First-principles data

When monoclinic Fe3PtNi2 (space group C2/m) is calculated with revPBE (remark: another spin order may be lower), the total magnetic moment per formula unit is 9.97 μB. We ran r²SCAN on trigonal CsZr3CoP2Se2 (space group P3m1) (remark: the magnetic order is undecided) and found that its total magnetic moment is 0.00 μB/formula unit. When monoclinic FeSbTe (space group P21/c) is calculated with r²SCAN, the net magnetisation per formula unit is 0.00 μB. We ran r2SCAN+rVV10 on Ir3Pt4Cu2 (space group I4/mmm) and found that its net magnetisation per formula unit is 0.00 μB. When tetragonal Ba4CdS5 (space group I4/m) is calculated with r²SCAN, the net magnetic moment is 0.00 μB per formula unit. When tetragonal Lu5Ni2Pb (space group I4/mcm) is calculated with r²SCAN, the total magnetization is 0.00 μB per formula unit. We ran r²SCAN on tetragonal Fe5Ir4 (space group I4/mmm) and found that its magnetic moment is 0.00 μB/formula unit. When tetragonal PtS (space group P42/mmc) is calculated with r2SCAN+rVV10, the total spin moment is 0.00 μB per formula unit.